Computed values

We ran PET-OMat-S (machine-learned potential) on CaAgCoAs2 (I-4m2) (remark: not the ground state) and found that its cell volume V is 190.2 Å³ and its number of atoms in the cell is 10.
When Sc3InN4 (C2/m) is calculated with PBE, the cell volume V is 189.7 Å³ and the number of atoms in the cell is 16.